* C6H5AsN2S2 in #2: r2SCAN+rVV10 elastic constant (C11) 17.2 GPa, elastic constant (C12) 10.0 GPa, elastic constant (C13) 9.0 GPa, elastic constant (C22) 22.0 GPa, elastic constant (C23) 8.0 GPa, elastic constant (C33) 17.6 GPa
* Ti2Te2S in P21/m: DFT-r2SCAN elastic constant (C11) 74.4 GPa, elastic constant (C12) 27.5 GPa, elastic constant (C13) 28.7 GPa, elastic constant (C22) 102 GPa, elastic constant (C23) 27.5 GPa, elastic constant (C33) 80.3 GPa
* Ca2InBi6 in C2/m: r2SCAN+rVV10 elastic constant (C46) -9.3 GPa
* CaFe6As4 in P-6m2: DFT-r2SCAN elastic constant (C11) 160 GPa, elastic constant (C12) 39.3 GPa, elastic constant (C13) 42.2 GPa, elastic constant (C33) 167 GPa, elastic constant (C44) 48.3 GPa
* Mn4Ta2O9 in #165: r2SCAN+U elastic constant (C11) 257 GPa, elastic constant (C12) 139 GPa, elastic constant (C13) 101 GPa, elastic constant (C33) 240 GPa, elastic constant (C44) 46.5 GPa, elastic constant (C14) 9.6 GPa
* TiSe5 in #63: r2SCAN+rVV10 elastic constant (C11) 131 GPa, elastic constant (C12) 6.0 GPa, elastic constant (C13) 31.6 GPa, elastic constant (C22) 35.8 GPa, elastic constant (C23) 5.7 GPa, elastic constant (C33) 90.3 GPa
* C6H20CuNiO16 in P-1: r2SCAN+U+rVV10 elastic constant (C24) 11.0 GPa, elastic constant (C25) -2.3 GPa, elastic constant (C26) -10.0 GPa, elastic constant (C34) 8.4 GPa, elastic constant (C35) 4.5 GPa, elastic constant (C36) -5.7 GPa
* Ge2VO6 in #14: r2SCAN+U elastic constant (C44) 61.2 GPa, elastic constant (C55) 51.2 GPa, elastic constant (C66) 56.3 GPa, elastic constant (C15) 10.2 GPa, elastic constant (C25) -0.8 GPa, elastic constant (C35) 1.3 GPa
* FeRh4Ga3 in #123: DFT-r2SCAN elastic constant (C11) 343 GPa, elastic constant (C12) 137 GPa, elastic constant (C13) 167 GPa, elastic constant (C33) 315 GPa, elastic constant (C44) 103 GPa, elastic constant (C66) 72.5 GPa
* V12FeSi3 in #47: DFT-r2SCAN elastic constant (C11) 327 GPa, elastic constant (C12) 128 GPa, elastic constant (C13) 127 GPa, elastic constant (C22) 356 GPa, elastic constant (C23) 113 GPa, elastic constant (C33) 360 GPa
* InAsO4·H2O in #2: DFT-r2SCAN elastic constant (C45) -0.3 GPa, elastic constant (C46) -0.4 GPa, elastic constant (C56) -1.5 GPa
* ZnBeSe2 in #8: DFT-r2SCAN elastic constant (C44) 37.9 GPa, elastic constant (C55) 45.8 GPa, elastic constant (C66) 34.1 GPa, elastic constant (C15) 13.3 GPa, elastic constant (C25) -5.2 GPa, elastic constant (C35) -3.7 GPa
* BaRhZn2 in #160: DFT-r2SCAN elastic constant (C11) 106 GPa, elastic constant (C12) 62.8 GPa, elastic constant (C13) 25.2 GPa, elastic constant (C33) 85.6 GPa, elastic constant (C44) 10.7 GPa, elastic constant (C14) -1.1 GPa
* BaIr(PO4)2 in #12: DFT-r2SCAN elastic constant (C46) -10.4 GPa
* C4H4Li2O6 in #9: r2SCAN+rVV10 elastic constant (C11) 98.1 GPa, elastic constant (C12) 38.0 GPa, elastic constant (C13) 19.4 GPa, elastic constant (C22) 64.8 GPa, elastic constant (C23) 16.0 GPa, elastic constant (C33) 34.9 GPa
* NaCuThS3 in #63: DFT-r2SCAN elastic constant (C44) 6.4 GPa, elastic constant (C55) 30.1 GPa, elastic constant (C66) 11.2 GPa
* V2Mo3Ru in I41/amd: DFT-r2SCAN elastic constant (C11) 407 GPa, elastic constant (C12) 218 GPa, elastic constant (C13) 156 GPa, elastic constant (C33) 462 GPa, elastic constant (C44) 95.3 GPa, elastic constant (C66) 148 GPa
* Ta7Nb in #139: DFT-r2SCAN elastic constant (C11) 286 GPa, elastic constant (C12) 151 GPa, elastic constant (C13) 161 GPa, elastic constant (C33) 275 GPa, elastic constant (C44) 68.3 GPa, elastic constant (C66) 55.3 GPa
* Rh4PtGa5 in #123: DFT-r2SCAN elastic constant (C11) 298 GPa, elastic constant (C12) 127 GPa, elastic constant (C13) 193 GPa, elastic constant (C33) 220 GPa, elastic constant (C44) 50.3 GPa, elastic constant (C66) 64.0 GPa
* AgC4NH3I in #2: r2SCAN+rVV10 elastic constant (C24) 1.4 GPa, elastic constant (C25) 0.3 GPa, elastic constant (C26) -0.4 GPa, elastic constant (C34) -4.0 GPa, elastic constant (C35) -3.5 GPa, elastic constant (C36) -2.4 GPa
* CaFeP2O7 in P-1: r2SCAN+U elastic constant (C44) 33.4 GPa, elastic constant (C55) 32.2 GPa, elastic constant (C66) 38.4 GPa, elastic constant (C14) 6.1 GPa, elastic constant (C15) -12.6 GPa, elastic constant (C16) 0.9 GPa
* In2GeTe6 in #15: r2SCAN+rVV10 elastic constant (C46) 5.8 GPa
* ZrTaNbIr in #216: DFT-r2SCAN elastic constant (C11) 342 GPa, elastic constant (C12) 139 GPa, elastic constant (C44) 65.1 GPa
* NiCo2SiO4 in #8: r2SCAN+U elastic constant (C44) 40.2 GPa, elastic constant (C55) 49.8 GPa, elastic constant (C66) 26.0 GPa, elastic constant (C15) -1.8 GPa, elastic constant (C25) 2.9 GPa, elastic constant (C35) 9.0 GPa
* GaSe in #12: r2SCAN+rVV10 elastic constant (C46) 11.4 GPa
* Ti5GaAs2 in #140: DFT-r2SCAN elastic constant (C11) 285 GPa, elastic constant (C12) 108 GPa, elastic constant (C13) 71.3 GPa, elastic constant (C33) 234 GPa, elastic constant (C44) 51.6 GPa, elastic constant (C66) 110 GPa
* VSnSb in #69: DFT-r2SCAN elastic constant (C11) 127 GPa, elastic constant (C12) 45.7 GPa, elastic constant (C13) 33.9 GPa, elastic constant (C22) 187 GPa, elastic constant (C23) 40.2 GPa, elastic constant (C33) 169 GPa
* C12H10Cd2N16 in P-1: r2SCAN+rVV10 elastic constant (C11) 31.2 GPa, elastic constant (C12) 11.3 GPa, elastic constant (C13) 10.3 GPa, elastic constant (C22) 25.4 GPa, elastic constant (C23) 11.7 GPa, elastic constant (C33) 36.1 GPa
* LaRu2Al10 in #63: DFT-r2SCAN elastic constant (C11) 237 GPa, elastic constant (C12) 56.3 GPa, elastic constant (C13) 62.0 GPa, elastic constant (C22) 260 GPa, elastic constant (C23) 54.6 GPa, elastic constant (C33) 229 GPa
* La2GaSi2 in #71: DFT-r2SCAN elastic constant (C44) 45.1 GPa, elastic constant (C55) 64.7 GPa, elastic constant (C66) 29.3 GPa
* SrBi3Fe3TiO12 in R3: r2SCAN+U and HSE06 elastic constant (C11) 246 GPa, elastic constant (C12) 117 GPa, elastic constant (C13) 51.0 GPa, elastic constant (C33) 166 GPa, elastic constant (C44) 42.2 GPa, elastic constant (C14) -22.0 GPa
* UH12C8O6 in #2: r2SCAN+rVV10 elastic constant (C24) -59.0 GPa, elastic constant (C25) 1.0 GPa, elastic constant (C26) 1.9 GPa, elastic constant (C34) -65.5 GPa, elastic constant (C35) -1.4 GPa, elastic constant (C36) -0.7 GPa